Ir7Ni (Fm-3m) (-1.5% [110] uniaxial strain) was studied in PBEsol+DMFT, where its electronic heat capacity coefficient γ equals 37.280 mJ/(mol K²).
Within PBEsol+DMFT, the (11-20) surface of CaYRh4Sn2 (P-6m2) (4.4 Å film) is found to have an electronic heat capacity coefficient γ of 16.416 mJ/(mol K²).
MoS2 (P63mc) was studied in PBEsol+DMFT, where its electronic heat capacity coefficient γ equals 3.009 mJ/(mol K²).
Within PBEsol+DMFT, CoAu5In2 (Pmm2) is found to have an electronic heat capacity coefficient γ of 91.84 mJ/(mol K²).
Pt2Mo-type VNi2 (Immm) (-1.6% biaxial strain in the (010) plane) was studied in PBEsol+DMFT, where its electronic heat capacity coefficient γ equals 8.142 mJ/(mol K²).
ZrNiGe (Pnma) was studied in PBEsol+DMFT, where its electronic heat capacity coefficient γ equals 1.782 mJ/(mol K²).
Co3CuNi4 (P2/m) was studied in PBEsol+DMFT, where its electronic heat capacity coefficient γ equals 163.12 mJ/(mol K²).
Within PBEsol+DMFT, Ni2Co3 (I4/mmm) (constrained to the Rh2Co3 lattice) is found to have an electronic heat capacity coefficient γ of 136.70 mJ/(mol K²).
CoPt3 (C2/m) (+1.2% biaxial strain in the (001) plane) was studied in PBEsol+DMFT, where its electronic heat capacity coefficient γ equals 78.84 mJ/(mol K²).
Within PBEsol+DMFT, Ti2GaN MAX phase is found to have an electronic heat capacity coefficient γ of 5.204 mJ/(mol K²).
VNi3Se4 (P-42m) was studied in PBEsol+DMFT, where its electronic heat capacity coefficient γ equals 42.232 mJ/(mol K²).
a (110)-oriented VMnAl2 surface (F-43m) (12.4 Å thin film) was studied in PBEsol+DMFT, where its electronic heat capacity coefficient γ equals 17.204 mJ/(mol K²).
Within PBEsol+DMFT, Cr2InB2 (Cmmm) (+3% [010] uniaxial strain) is found to have an electronic heat capacity coefficient γ of 11.965 mJ/(mol K²).
VW2CN2 (P-6m2) was studied in PBEsol+DMFT, where its electronic heat capacity coefficient γ equals 7.314 mJ/(mol K²).
Within PBEsol+DMFT, CrPt (Pmma) (biaxial ε∥ = -3%, (001) plane) is found to have an electronic heat capacity coefficient γ of 17.512 mJ/(mol K²).
Within PBEsol+DMFT, NbIr2 (I4/mmm) is found to have an electronic heat capacity coefficient γ of 9.903 mJ/(mol K²).
ThCr2Si2-type TbFe2Ge2 was studied in PBEsol+DMFT, where its electronic heat capacity coefficient γ equals 18.660 mJ/(mol K²).
Nb2Pd (I4/mcm) was studied in PBEsol+DMFT, where its electronic heat capacity coefficient γ equals 10.371 mJ/(mol K²).
SrCaPd2CuGe3 (P1) was studied in PBEsol+DMFT, where its electronic heat capacity coefficient γ equals 10.640 mJ/(mol K²).
Within PBEsol+DMFT, MoPd4Ag (Pmmm) is found to have an electronic heat capacity coefficient γ of 8.922 mJ/(mol K²).
VPt5 (Cmmm) (on the lattice of TiPt5) was studied in PBEsol+DMFT, where its electronic heat capacity coefficient γ equals 30.090 mJ/(mol K²).
Within PBEsol+DMFT, Zr2CrMnFe2 (C2/m) is found to have an electronic heat capacity coefficient γ of 74.58 mJ/(mol K²).
Within PBEsol+DMFT, Pd5Ag2Te (I4mm) is found to have an electronic heat capacity coefficient γ of 6.560 mJ/(mol K²).
ordered FeSn1.5Si0.5 (I4mm) was studied in PBEsol+DMFT, where its electronic heat capacity coefficient γ equals 11.199 mJ/(mol K²).
BaVO3 (Cmmm) was studied in PBEsol+DMFT, where its electronic heat capacity coefficient γ equals 8.710 mJ/(mol K²).
V6ZnAu (Pm-3) was studied in PBEsol+DMFT, where its electronic heat capacity coefficient γ equals 77.752 mJ/(mol K²).
Within PBEsol+DMFT, ordered Hf0.5Ti0.5S0.5SeTe0.5 (Pm) (remark: doubtful: the cell's symmetry or starting geometry may have kept it from a lower structure) is found to have an electronic heat capacity coefficient γ of 1.290 mJ/(mol K²).
The (100) surface of IrCo (Pnma) (9.1 Å film) was studied in PBEsol+DMFT, where its electronic heat capacity coefficient γ equals 17.078 mJ/(mol K²).
Within PBEsol+DMFT, Y2Co5As2 (P4/mmm) (constrained to the Y2Co5P2 lattice) is found to have an electronic heat capacity coefficient γ of 23.868 mJ/(mol K²).
ordered Hf0.5Zr0.25Ti0.25N (Pmmm) was studied in PBEsol+DMFT, where its electronic heat capacity coefficient γ equals 1.912 mJ/(mol K²).
Within PBEsol+DMFT, V2CuSi (Ama2) is found to have an electronic heat capacity coefficient γ of 8.956 mJ/(mol K²).
SrCoNiP2 (F222) (chemically ordered, F222) was studied in PBEsol+DMFT, where its electronic heat capacity coefficient γ equals 11.735 mJ/(mol K²).